Boltzmann equation in r2SCAN+rVV10 gives CuAu-ordered InAlAs2 (space group P-4m2) (temperature: 300) a mean lattice thermal conductivity in r2SCAN with dispersion forces at 300 K of 24.7 W/(m K), a lattice thermal conductivity in its worst direction at 300 K by the Boltzmann equation in r2SCAN of 20.08 W/(m K), a ratio of the best direction's lattice thermal conductivity to the worst's at 300 K by the Boltzmann equation in r2SCAN of 1.34, a mean width of the phonons, as a share of their frequency, at 300 K by the Boltzmann equation in r2SCAN of 0.47 % and a share of the lattice thermal conductivity that is tunnelling between modes at 300 K by the Boltzmann equation in r2SCAN of 0.16 %.
Boltzmann equation in r2SCAN+rVV10 gives triclinic BrGa2Hg4ITe6 (space group P1, #1) (temperature: 300) a mean lattice thermal conductivity in r2SCAN with dispersion forces at 300 K of 0.47 W/(m K), a lattice thermal conductivity in its worst direction at 300 K by the Boltzmann equation in r2SCAN of 0.41 W/(m K), a ratio of the best direction's lattice thermal conductivity to the worst's at 300 K by the Boltzmann equation in r2SCAN of 1.39, a mean width of the phonons, as a share of their frequency, at 300 K by the Boltzmann equation in r2SCAN of 4.17 % and a share of the lattice thermal conductivity that is tunnelling between modes at 300 K by the Boltzmann equation in r2SCAN of 14.68 %.